Calculated properties

crystal & symmetry & theory & result \\
\hline
Cd1 F6 K1 Pd1 & Imma, orthorhombic & r²SCAN & unit cell volume 554.0 Å³; number of atoms in the cell 36; volume per atom 15.39 Å³ \\
C17H11Cl2CuN3 & P-1 & r²SCAN+rVV10 & unit cell volume 710.6 Å³; number of atoms in the cell 68; volume per atom 10.45 Å³ \\
Co2InGe & Fm-3m & PET-OMat-S (machine-learned potential) & unit cell volume 223.3 Å³; number of atoms in the cell 16 \\
Ba2 Mn1 O6 Ta1 & P4_2/mmc, tetragonal & r²SCAN & unit-cell volume (40 atoms) 534.4 Å³ \\
Al1 Nb1 O8 Ta1 Y1 & P2, monoclinic & GGA-PBEsol & volume of the unit cell (12 atoms) 136.7 Å³ \\
As1 In2 Sb1 & P3m1, trigonal & r²SCAN & conventional cell volume 127.4 Å³; number of formula units Z 1 \\
iron platinum (FePt) & R-3m, rhombohedral & MEAM (force field) & conventional cell volume (hexagonal axes) 81.02 Å³; number of atoms in the cell 6; volume per atom 13.50 Å³ \\
L21 TaRu2Al & - & GGA-PBE & cell volume V 236.7 Å³; number of formula units Z 4; volume per atom 14.80 Å³ \\
V2Al5C5 & P63/mmc & r²SCAN & cell volume (24 atoms) 259.4 Å³; volume per atom 10.81 Å³ \\
NaIr5Zn2Al2As & P4/nmm & r²SCAN & unit cell volume (22 atoms) 331.5 Å³; volume per atom 15.07 Å³ \\
lutetium orthotantalate (LuTaO4) & I4_1/a, tetragonal & r²SCAN & cell volume V 284.4 Å³; number of formula units Z 4; volume per atom 11.85 Å³ \\
Ge1 O7 Sc2 Si1 & Cm, monoclinic & GGA-PBEsol & volume of the unit cell (Z = 2) 261.9 Å³ \\
Mg1 O32 Si16 & P2/m, monoclinic & r²SCAN & conventional cell volume (49 atoms) 827.1 Å³ \\
Cs2 Pt1 Te2 & C2/m, monoclinic & PET-OMAD-S (machine-learned potential) & volume of the conventional unit cell 369.5 Å³; number of atoms in the cell 10 \\
InTeSe3 & P21/m & r²SCAN+rVV10 & volume of the conventional unit cell (10 atoms) 278.5 Å³; volume per atom 27.85 Å³ \\
Ga1 Ir2 Zn1 & P4/mmm, tetragonal & GGA-PBEsol & unit cell volume 54.04 Å³; number of formula units Z 1 \\
Co1 Pt3 & Pm-3m, cubic & AM05 & cell volume V (4 atoms) 55.88 Å³ \\
magnesium heptaboride (MgB7) & Imma, orthorhombic & r²SCAN & unit cell volume 503.7 Å³; number of atoms in the cell 64; volume per atom 7.870 Å³ \\
ordered AlP0.5As0.375Sb0.125 & P3m1, trigonal & GFN1-xTB (tight binding) & cell volume 349.8 Å³; number of atoms in the cell 16; volume per atom 21.86 Å³ \\
P8 Th3 Y1 & Pm, monoclinic & GGA-PBEsol & conventional cell volume 245.0 Å³; number of formula units Z 1; volume per atom 20.41 Å³ \\
Hf1 Mn1 Ni1 Ti1 & P4mm, tetragonal & r²SCAN & conventional cell volume (4 atoms) 57.57 Å³ \\
ordered In0.75Al0.25Sb0.25P0.25As0.5 & Cm, monoclinic & GGA-PBEsol & unit cell volume (16 atoms) 439.6 Å³ \\
Co1 Ni1 S4 & P2/m, monoclinic & r²SCAN & volume of the conventional unit cell 90.18 Å³; number of formula units Z 1 \\
Be1 F4 Mg1 & Cmcm, orthorhombic & PBE0 & volume of the conventional unit cell (24 atoms) 259.2 Å³ \\
Au1 Ba1 P1 Ru1 & P4/nmm, tetragonal & r²SCAN & conventional cell volume 183.4 Å³; number of formula units Z 2 \\
half-Heusler TiIrAs & - & HSE & cell volume (Z = 4) 202.8 Å³ \\
C4H4BrN2NaO3 & C2/c, monoclinic & r²SCAN+rVV10 & cell volume 1350 Å³; number of atoms in the cell 120 \\
ordered GaP0.5As0.5 & P-4m2, tetragonal & PET-OMAD-S (machine-learned potential) & cell volume (8 atoms) 170.9 Å³ \\
LiTlCl4 & C2/m & r²SCAN+D4 & unit-cell volume 291.8 Å³; number of formula units Z 2 \\
Ti2V3Cr & R-3m & HSE & unit cell volume (hexagonal axes) 255.4 Å³; number of formula units Z 3; volume per atom 14.19 Å³ \\
ordered Zr2.5Ti1.5CoAg3 & I4mm, tetragonal & PET-OMat-S (machine-learned potential) & unit cell volume (32 atoms) 576.2 Å³ \\
LaScSe3 & Cmcm & r²SCAN & unit cell volume 506.6 Å³; number of atoms in the cell 20 \\